First-principles data

At the r²SCAN0 level, In₂CH₂ [P-3m1] shows a cell volume V (5 atoms) of 85.61 Å³.

At the r²SCAN+rVV10 level, orthorhombic BaCu₂S₂ shows a cell volume V (20 atoms) of 378.8 Å³.

According to DFT (PBEsol), La2CoGaO6 [R-3] has a cell volume V (hexagonal axes, 30 atoms) of 335.4 Å³ and a volume per atom of 11.18 Å³.

According to MACE-MPA-0 (machine-learned potential), Cu₄Mg₅Zn [P4/mmm] has a cell volume V of 159.9 Å³ and a number of atoms in the cell of 10.

At the SevenNet-l3i5 (machine-learned potential) level, BaO₆PbSn₂ [Pmm2] shows a cell volume V (Z = 1) of 145.2 Å³.

According to r2SCAN meta-GGA, BiMn₂Pt₉ [P4/mmm] has a cell volume V (12 atoms) of 190.4 Å³.

According to DFT (PBEsol), CoPd₅ [Cmmm] has a cell volume V of 167.9 Å³ and a number of atoms in the cell of 12.

At the r²SCAN+rVV10 level, AgAu₂Pb [Fm-3m] shows a cell volume V (Z = 4) of 319.5 Å³ and a volume per atom of 19.97 Å³.

According to SOGGA11, NbTa₂W₉ [Immm] has a cell volume V of 397.7 Å³, a number of atoms in the cell of 24 and a volume per atom of 16.57 Å³.

According to r2SCAN meta-GGA, AsCeCuH [P4/nmm] has a cell volume V of 127.8 Å³ and a number of formula units Z of 2.

According to r2SCAN meta-GGA, IrMn₃ [P6₃/mmc] has a cell volume V of 91.16 Å³ and a number of atoms in the cell of 8.

According to DFT (PBEsol), Mg2Pd6B [Fm-3m] has a cell volume V (Z = 4) of 514.3 Å³.

At the r2SCAN meta-GGA level, GeZn₂ [Fm-3m] shows a cell volume V (12 atoms) of 211.4 Å³.

According to r2SCAN meta-GGA, Lu₂O₃ (lutetium sesquioxide) [R-3c] has a cell volume V (hexagonal axes) of 411.9 Å³ and a number of atoms in the cell of 30.

At the DFT (PBEsol) level, LiO₂Ti [I4₁/amd] shows a cell volume V (16 atoms) of 135.9 Å³.

At the SOGGA level, SSe₃Zr₄ [I4mm] shows a cell volume V of 302.2 Å³, a number of formula units Z of 2 and a volume per atom of 18.89 Å³.

At the DFT (PBEsol) level, orthorhombic TiNiSi [Pnma] shows a cell volume V (Z = 4) of 153.5 Å³ and a volume per atom of 12.80 Å³.

According to DFT (PBE), Al₂GaN₃ [P3m1] has a cell volume V (Z = 2) of 132.2 Å³.

According to DFT (PBE), LiS₂Sc [R-3m] has a cell volume V (hexagonal axes) of 216.0 Å³, a number of atoms in the cell of 12 and a volume per atom of 18.00 Å³.

At the r2SCAN meta-GGA level, O₆SnTa₂ [C2/m] shows a cell volume V (Z = 2) of 260.6 Å³.

At the DFT (PBEsol) level, EuHO [R-3m] shows a cell volume V (hexagonal axes) of 237.4 Å³ and a number of atoms in the cell of 18.

According to optPBE-vdW, As₂NbTa [Pc] has a cell volume V of 143.4 Å³ and a number of formula units Z of 2.

According to HSE06 hybrid DFT, AlFe₂MnNb₂ [Cmcm] (remark: doubtful) has a cell volume V (24 atoms) of 364.6 Å³.

According to EAM (force field), Al₂Cu [P-3m1] (remark: doubtful: it relaxed to a cell whose proportions differ from the given one's by over 8%) has a cell volume V (Z = 1) of 45.47 Å³.

At the PET-OMat-S+D3(BJ) (machine-learned potential) level, Mg₃Se₆Te₂Zn₅ [P1] shows a cell volume V of 405.0 Å³, a number of formula units Z of 1 and a volume per atom of 25.31 Å³.

At the r2SCAN meta-GGA level, PtRuV [I4₁/amd] shows a cell volume V (24 atoms) of 335.0 Å³.

According to DFT (PBEsol), CdO₂Zn [P3m1] has a cell volume V of 55.76 Å³ and a number of atoms in the cell of 4.

According to DFT (PBE), Tm2FeSi2 [C2/m] has a cell volume V of 364.4 Å³, a number of formula units Z of 4 and a volume per atom of 18.22 Å³.

According to HSE06 hybrid DFT, wurtz-stannite Ag₂CdGeS₄ has a cell volume V of 372.5 Å³, a number of formula units Z of 2 and a volume per atom of 23.28 Å³.

At the r²SCAN+U level, CdCrF₅ [C2/c] shows a cell volume V of 387.5 Å³ and a number of atoms in the cell of 28.

At the MACE-MPA-0 (machine-learned potential) level, Pb5STe4 [I4/mmm] shows a cell volume V of 677.7 Å³ and a number of atoms in the cell of 20.

According to r²SCAN+rVV10, IrNi₃Se₈ [P-3m1] has a cell volume V of 223.3 Å³ and a number of formula units Z of 1.